DFT results

- HfNi2Sb (#194): r2SCAN meta-GGA plasma energy 3.39 eV, square root of the mean-square Fermi velocity 3.15 ×10⁵ m/s, ρλ 15.1 ×10⁻¹⁶ Ω m², smallest intraband plasma frequency 2.09 eV, max. plasma freq. 3.88 eV, ρ × λ (best axis) 12.0 ×10⁻¹⁶ Ω m²
- AsGe2Ni8 (#71): r2SCAN meta-GGA plasma energy 3.41 eV, square root of the mean-square Fermi velocity 3.25 ×10⁵ m/s, ρλ 15.2 ×10⁻¹⁶ Ω m², smallest intraband plasma frequency 2.75 eV, max. plasma freq. 3.82 eV, ρ × λ (best axis) 11.5 ×10⁻¹⁶ Ω m²
- Cs8Fr (#139): r2SCAN meta-GGA plasma energy 2.76 eV, square root of the mean-square Fermi velocity 5.53 ×10⁵ m/s, ρλ 36.8 ×10⁻¹⁶ Ω m², smallest intraband plasma frequency 2.63 eV, max. plasma freq. 2.82 eV, ρ × λ (best axis) 35.8 ×10⁻¹⁶ Ω m²
- Ca5LaPd6 (#65): r2SCAN meta-GGA plasma energy 3.70 eV, square root of the mean-square Fermi velocity 7.02 ×10⁵ m/s, ρλ 27.2 ×10⁻¹⁶ Ω m², smallest intraband plasma frequency 3.61 eV, max. plasma freq. 3.74 eV, ρ × λ (best axis) 26.8 ×10⁻¹⁶ Ω m²
- AuNb14W (#65): r2SCAN meta-GGA plasma energy 5.19 eV, square root of the mean-square Fermi velocity 4.42 ×10⁵ m/s, ρλ 8.76 ×10⁻¹⁶ Ω m², smallest intraband plasma frequency 4.62 eV, max. plasma freq. 6.04 eV, ρ × λ (best axis) 6.59 ×10⁻¹⁶ Ω m²
- Ga2Ru3Ta (#123): r2SCAN meta-GGA plasma energy 4.61 eV, square root of the mean-square Fermi velocity 6.41 ×10⁵ m/s, ρλ 15.4 ×10⁻¹⁶ Ω m², smallest intraband plasma frequency 4.06 eV, max. plasma freq. 4.86 eV, ρ × λ (best axis) 14.7 ×10⁻¹⁶ Ω m²
- BaPdScTe3 (#11): r2SCAN+rVV10 plasma energy 1.61 eV, square root of the mean-square Fermi velocity 3.15 ×10⁵ m/s, ρλ 61.3 ×10⁻¹⁶ Ω m², smallest intraband plasma frequency 0.81 eV, max. plasma freq. 2.43 eV, ρ × λ (best axis) 28.2 ×10⁻¹⁶ Ω m²
- CuIn3Mg3Ni2 (#189): r2SCAN meta-GGA plasma energy 4.83 eV, square root of the mean-square Fermi velocity 7.46 ×10⁵ m/s, ρλ 17.0 ×10⁻¹⁶ Ω m², smallest intraband plasma frequency 4.54 eV, max. plasma freq. 4.97 eV, ρ × λ (best axis) 16.9 ×10⁻¹⁶ Ω m²
- CaMg2Zn (#63): r2SCAN meta-GGA plasma energy 5.03 eV, square root of the mean-square Fermi velocity 6.82 ×10⁵ m/s, ρλ 14.5 ×10⁻¹⁶ Ω m², smallest intraband plasma frequency 4.40 eV, max. plasma freq. 5.51 eV, ρ × λ (best axis) 12.7 ×10⁻¹⁶ Ω m²
- HfZrRh (P4/mmm): r2SCAN meta-GGA plasma energy 3.98 eV, square root of the mean-square Fermi velocity 4.06 ×10⁵ m/s, ρλ 13.6 ×10⁻¹⁶ Ω m², smallest intraband plasma frequency 3.50 eV, max. plasma freq. 4.20 eV, ρ × λ (best axis) 12.3 ×10⁻¹⁶ Ω m²
- Au3In4N5Sr8 (#71): r2SCAN meta-GGA plasma energy 2.32 eV, square root of the mean-square Fermi velocity 4.86 ×10⁵ m/s, ρλ 57.9 ×10⁻¹⁶ Ω m², smallest intraband plasma frequency 0.47 eV, max. plasma freq. 3.92 eV, ρ × λ (best axis) 22.4 ×10⁻¹⁶ Ω m²
- CaGeNi2Si (#107): r2SCAN meta-GGA plasma energy 5.29 eV, square root of the mean-square Fermi velocity 5.44 ×10⁵ m/s, ρλ 9.84 ×10⁻¹⁶ Ω m², smallest intraband plasma frequency 5.29 eV, max. plasma freq. 5.30 eV, ρ × λ (best axis) 9.13 ×10⁻¹⁶ Ω m²
- CaCu2Ga2La (#164): r2SCAN meta-GGA plasma energy 4.60 eV, square root of the mean-square Fermi velocity 4.66 ×10⁵ m/s, ρλ 12.0 ×10⁻¹⁶ Ω m², smallest intraband plasma frequency 3.51 eV, max. plasma freq. 5.06 eV, ρ × λ (best axis) 10.3 ×10⁻¹⁶ Ω m²
- Hf3Mg2Zr2 (#65): r2SCAN meta-GGA plasma energy 3.51 eV, square root of the mean-square Fermi velocity 3.73 ×10⁵ m/s, ρλ 17.0 ×10⁻¹⁶ Ω m², smallest intraband plasma frequency 2.64 eV, max. plasma freq. 3.88 eV, ρ × λ (best axis) 12.8 ×10⁻¹⁶ Ω m²
- Eu3Ga2 (#15): r2SCAN meta-GGA plasma energy 1.35 eV, square root of the mean-square Fermi velocity 1.54 ×10⁵ m/s, ρλ 44.5 ×10⁻¹⁶ Ω m², smallest intraband plasma frequency 1.23 eV, max. plasma freq. 1.56 eV, ρ × λ (best axis) 33.6 ×10⁻¹⁶ Ω m²
- α-ThSi2-type LaSi2 (#141): r2SCAN meta-GGA plasma energy 4.86 eV, square root of the mean-square Fermi velocity 6.68 ×10⁵ m/s, ρλ 15.0 ×10⁻¹⁶ Ω m², smallest intraband plasma frequency 4.56 eV, max. plasma freq. 5.01 eV, ρ × λ (best axis) 14.1 ×10⁻¹⁶ Ω m²
- Ni12P7Y2 (#174): r2SCAN meta-GGA plasma energy 1.92 eV, square root of the mean-square Fermi velocity 1.88 ×10⁵ m/s, ρλ 28.3 ×10⁻¹⁶ Ω m², smallest intraband plasma frequency 1.22 eV, max. plasma freq. 2.84 eV, ρ × λ (best axis) 14.0 ×10⁻¹⁶ Ω m²
- Ag2Zn3Ga (P-1): r2SCAN meta-GGA plasma energy 6.97 eV, square root of the mean-square Fermi velocity 11.8 ×10⁵ m/s, ρλ 12.5 ×10⁻¹⁶ Ω m², smallest intraband plasma frequency 6.63 eV, max. plasma freq. 7.19 eV, ρ × λ (best axis) 12.1 ×10⁻¹⁶ Ω m²
- Ti6WZn5 (#65): r2SCAN meta-GGA plasma energy 2.12 eV, square root of the mean-square Fermi velocity 1.96 ×10⁵ m/s, ρλ 22.7 ×10⁻¹⁶ Ω m², smallest intraband plasma frequency 1.40 eV, max. plasma freq. 2.56 eV, ρ × λ (best axis) 15.9 ×10⁻¹⁶ Ω m²
- BaBr6K3Rb2 (#12): r2SCAN+rVV10 plasma energy 1.76 eV, square root of the mean-square Fermi velocity 3.95 ×10⁵ m/s, ρλ 70.9 ×10⁻¹⁶ Ω m², smallest intraband plasma frequency 1.19 eV, max. plasma freq. 2.45 eV, ρ × λ (best axis) 38.9 ×10⁻¹⁶ Ω m²
- AgAl3Au4Sr2 (#115): r2SCAN meta-GGA plasma energy 5.11 eV, square root of the mean-square Fermi velocity 7.16 ×10⁵ m/s, ρλ 14.2 ×10⁻¹⁶ Ω m², smallest intraband plasma frequency 3.96 eV, max. plasma freq. 5.59 eV, ρ × λ (best axis) 11.6 ×10⁻¹⁶ Ω m²
- Cr4Mn5V (#123): r2SCAN meta-GGA plasma energy 4.60 eV, square root of the mean-square Fermi velocity 4.67 ×10⁵ m/s, ρλ 11.9 ×10⁻¹⁶ Ω m², smallest intraband plasma frequency 4.28 eV, max. plasma freq. 4.76 eV, ρ × λ (best axis) 10.5 ×10⁻¹⁶ Ω m²
- Mg3InGa4 (Pmma): r2SCAN meta-GGA plasma energy 7.33 eV, square root of the mean-square Fermi velocity 10.3 ×10⁵ m/s, ρλ 10.1 ×10⁻¹⁶ Ω m², smallest intraband plasma frequency 6.65 eV, max. plasma freq. 7.98 eV, ρ × λ (best axis) 8.99 ×10⁻¹⁶ Ω m²
- Al4LaPd2Si (#129): r2SCAN meta-GGA plasma energy 4.49 eV, square root of the mean-square Fermi velocity 6.25 ×10⁵ m/s, ρλ 16.1 ×10⁻¹⁶ Ω m², smallest intraband plasma frequency 2.93 eV, max. plasma freq. 5.09 eV, ρ × λ (best axis) 12.7 ×10⁻¹⁶ Ω m²